formula & space group & functional & result & observed \\
\hline
Ba-Rh-Sn compound BaRh$_3$Sn$_2$ & P6/mmm & r2SCAN & formation energy relative to the convex hull 0.0 meV per atom; crystal binding energy relative to isolated atoms 4.74 eV per atom; D(E$_F$) 0.35 per eV per atom; band value of the electronic specific heat coefficient 4.92 mJ/(mol K²); crystallographic density D$_x$ 8.98 g/cc; formation energy with SOC -0.587 eV per atom & - \\
Y6CuZn5 & Cmmm & r2SCAN & formation energy relative to the convex hull 8 meV per atom; crystal binding energy relative to isolated atoms 3.35 eV per atom; D(E$_F$) 0.84 per eV per atom; band value of the electronic specific heat coefficient 23.6 mJ/(mol K²); crystallographic density D$_x$ 5.72 g/cc & - \\
magnesium manganese indium sulfide (Mg$_2$MnIn$_3$S$_8$) & C2/m & r2SCAN & formation energy relative to the convex hull 32 meV per atom; crystal binding energy relative to isolated atoms 3.71 eV per atom; D(E$_F$) 0.03 per eV per atom; band value of the electronic specific heat coefficient 0.8 mJ/(mol K²); crystallographic density D$_x$ 3.83 g/cc & - \\
nickel zinc boride (Ni$_{21}$Zn$_2$B$_{20}$) & I4/mmm & r2SCAN & formation energy relative to the convex hull 0.0 meV per atom; crystal binding energy relative to isolated atoms 5.48 eV per atom; D(E$_F$) 0.27 per eV per atom; band value of the electronic specific heat coefficient 27.9 mJ/(mol K²); crystallographic density D$_x$ 7.28 g/cc & - \\
strontium lanthanum antimonide (SrLa$_2$Sb$_2$) & P4/mbm & r2SCAN+rVV10 & formation energy relative to the convex hull 42 meV per atom; crystal binding energy relative to isolated atoms 4.43 eV per atom; D(E$_F$) 0.31 per eV per atom; band value of the electronic specific heat coefficient 3.70 mJ/(mol K²); crystallographic density D$_x$ 6.01 g/cc; formation energy with SOC -1.237 eV per atom & - \\
La-Rh-Ag compound La$_3$RhAg$_2$ & Cmmm & r2SCAN & formation energy relative to the convex hull 47 meV per atom; crystal binding energy relative to isolated atoms 4.25 eV per atom; D(E$_F$) 0.86 per eV per atom; band value of the electronic specific heat coefficient 12.18 mJ/(mol K²); crystallographic density D$_x$ 7.88 g/cc & - \\
Pd-Au-Zn compound Pd$_5$Au$_2$Zn$_2$ & C2/m & r2SCAN & formation energy relative to the convex hull 50 meV per atom; crystal binding energy relative to isolated atoms 3.68 eV per atom; D(E$_F$) 0.35 per eV per atom; band value of the electronic specific heat coefficient 7.38 mJ/(mol K²); crystallographic density D$_x$ 12.88 g/cc; formation energy with SOC -0.316 eV per atom & - \\
Fe-Ni compound FeNi & I4$_1$/amd & r2SCAN & formation energy relative to the convex hull 47 meV per atom; crystal binding energy relative to isolated atoms 4.72 eV per atom; D(E$_F$) 0.83 per eV per atom; band value of the electronic specific heat coefficient 3.90 mJ/(mol K²); crystallographic density D$_x$ 8.44 g/cc & FeNi (tetrataenite, P4/mmm): density = 8.28 g/cm³ \\
ScPtGaSi & Amm2 & r2SCAN & formation energy relative to the convex hull 62 meV per atom; crystal binding energy relative to isolated atoms 5.21 eV per atom; D(E$_F$) 0.27 per eV per atom; band value of the electronic specific heat coefficient 2.56 mJ/(mol K²); crystallographic density D$_x$ 8.68 g/cc; formation energy with SOC -0.904 eV per atom & - \\
strontium silver hafnium sulfide (Sr$_2$AgHfS$_5$) & Cmc2$_1$ & r2SCAN & formation energy relative to the convex hull 87 meV per atom; crystal binding energy relative to isolated atoms 4.71 eV per atom; D(E$_F$) 0.31 per eV per atom; band value of the electronic specific heat coefficient 6.57 mJ/(mol K²); crystallographic density D$_x$ 4.96 g/cc; formation energy with SOC -1.648 eV per atom & - \\
Y-Ni-Zn compound Y$_2$Ni$_5$Zn$_{12}$ & R$\bar{3}$m & r2SCAN & formation energy relative to the convex hull 34 meV per atom; crystal binding energy relative to isolated atoms 2.90 eV per atom; D(E$_F$) 0.51 per eV per atom; band value of the electronic specific heat coefficient 23.0 mJ/(mol K²); crystallographic density D$_x$ 7.64 g/cc & - \\
Ca2PdAu3Ga4 & P-4m2 & r2SCAN & formation energy relative to the convex hull 13 meV per atom; crystal binding energy relative to isolated atoms 3.64 eV per atom; D(E$_F$) 0.40 per eV per atom; band value of the electronic specific heat coefficient 9.4 mJ/(mol K²); crystallographic density D$_x$ 8.86 g/cc; formation energy with SOC -0.671 eV per atom & - \\
zirconium bismuth sulfide (Zr$_5$Bi$_3$S) & P6$_3$/mcm & r2SCAN & formation energy relative to the convex hull 8 meV per atom; crystal binding energy relative to isolated atoms 5.02 eV per atom; D(E$_F$) 0.46 per eV per atom; band value of the electronic specific heat coefficient 9.81 mJ/(mol K²); crystallographic density D$_x$ 9.30 g/cc; formation energy with SOC -0.734 eV per atom & - \\
Ni-Pt compound NiPt$_2$ & I4$_1$/amd & r2SCAN & formation energy relative to the convex hull 45 meV per atom; crystal binding energy relative to isolated atoms 5.42 eV per atom; D(E$_F$) 1.20 per eV per atom; band value of the electronic specific heat coefficient 8.46 mJ/(mol K²); crystallographic density D$_x$ 17.81 g/cc; formation energy with SOC -0.072 eV per atom & - \\
niobium molybdenum tin germanide (Nb$_3$Mo$_3$SnGe) & R3 & r2SCAN & formation energy relative to the convex hull 20 meV per atom; crystal binding energy relative to isolated atoms 5.64 eV per atom; D(E$_F$) 0.38 per eV per atom; band value of the electronic specific heat coefficient 7.12 mJ/(mol K²); crystallographic density D$_x$ 9.41 g/cc; formation energy with SOC -0.228 eV per atom & - \\
scandium zirconium rhodium telluride (Sc$_3$Zr$_3$RhTe$_2$) & P$\bar{6}$2m & r2SCAN & formation energy relative to the convex hull 34 meV per atom; crystal binding energy relative to isolated atoms 5.15 eV per atom; D(E$_F$) 0.66 per eV per atom; band value of the electronic specific heat coefficient 14.13 mJ/(mol K²); crystallographic density D$_x$ 6.43 g/cc; formation energy with SOC -0.797 eV per atom & - \\